According to r2SCAN meta-GGA, Zr₂₆Ni₂₇Sn₂₆Sb (F-43m) has a unit cell volume (Z = 4) of 6160 Å³ and a volume per atom of 19.25 Å³.

According to rVV10, Hf4SSe7 (P3m1) has a unit cell volume of 304.5 Å³, a number of formula units Z of 1 and a volume per atom of 25.38 Å³.

According to EAM (force field), Ag5Cu4 (P-3m1) has a unit cell volume (9 atoms) of 133.8 Å³.

According to r2SCAN meta-GGA, Mg2LaZn2 (Fmmm) has a unit cell volume (Z = 4) of 459.5 Å³.

At the PET-OMAD-S (machine-learned potential) level, Mg₄Y₃Cu₂ (C2/m) shows a unit cell volume (Z = 2) of 417.3 Å³.

According to HSE06 hybrid DFT, TaZnAl2 (I-4m2) has a unit cell volume of 125.2 Å³ and a number of formula units Z of 2.

According to HSE06+D3, hcp Os has a unit cell volume (2 atoms) of 26.94 Å³ and a volume per atom of 13.47 Å³.

At the r2SCAN meta-GGA level, La₂PdAl₇ (P-4m2) shows a unit cell volume of 206.6 Å³, a number of formula units Z of 1 and a volume per atom of 20.66 Å³.

At the SevenNet-0 (machine-learned potential) level, Si₅GeN₈ (Pm) shows a unit cell volume of 153.1 Å³, a number of formula units Z of 1 and a volume per atom of 10.94 Å³.

According to r2SCAN meta-GGA, B2AsP (P3m1) has a unit cell volume of 101.3 Å³, a number of atoms in the cell of 8 and a volume per atom of 12.66 Å³.

According to r2SCAN meta-GGA, Cs3Sr2NpO6 (C2/m) has a unit cell volume (Z = 2) of 483.6 Å³.

At the PET-OMAD-S (machine-learned potential) level, CuAu-ordered GaAlN₂ shows a unit cell volume of 43.71 Å³ and a number of formula units Z of 1.